tetragonal lithium scandate (I41/amd)
functional: BEEF-vdW
total magnetic moment: 0.00 μB/formula unit

rhombohedral samarium oxybromide (R-3m)
functional: r2SCAN+rVV10
remark: 4f moments left out
total spin moment per formula unit: 0.00 μB

orthorhombic lead hafnate (Pbam)
functional: DFT (PBEsol)
total spin moment per formula unit: 0.00 μB

trigonal Mn2FePtNi2 (P3m1)
functional: DFT (PBEsol)
remark: another spin order may be lower
net moment: 10.76 μB/formula unit

Ba2LaAl2NbO9 (P-3m1)
functional: r2SCAN meta-GGA
total magnetic moment: 0.00 μB/formula unit

MnAg2 (I4/mmm)
functional: r2SCAN meta-GGA
magnetic moment: 4.24 μB per formula unit

trigonal Li5O2F (P3m1)
functional: r2SCAN meta-GGA
magnetic moment: 0.00 μB/formula unit

Cr23OsO72 (Pm)
functional: r2SCAN+rVV10
remark: the magnetic order is undecided
magnetic moment: 2.00 μB/formula unit

orthorhombic K2NiF5 (Cmc21)
functional: r2SCAN+U
remark: the magnetic order is undecided
magnetic moment: 1.00 μB per formula unit

cubic VTc2As (Fm-3m)
functional: r2SCAN+rVV10
net magnetic moment: 0.00 μB per formula unit

monoclinic Na4Tl2Fe3O6 (C2/c)
functional: r2SCAN meta-GGA
total spin moment: 0.00 μB per formula unit

monoclinic Zn2HfGeO6 (C2/m)
functional: HSE06 hybrid DFT
total spin moment per formula unit: 0.00 μB

tetragonal Pb2RuNbO6 (P4/mmm)
functional: DFT (PBE)
remark: another spin order may be lower
magnetic moment: 1.09 μB per formula unit

triclinic Lu3TaO7 (P-1)
functional: r2SCAN meta-GGA
total spin moment per formula unit: 0.00 μB

Na2Mn2TeO6 (C2/m)
functional: r2SCAN meta-GGA
total spin moment: 0.00 μB per formula unit

tetragonal ZnIn2Se2S2 (P-42m)
functional: r2SCAN+rVV10
magnetic moment: 0.00 μB per formula unit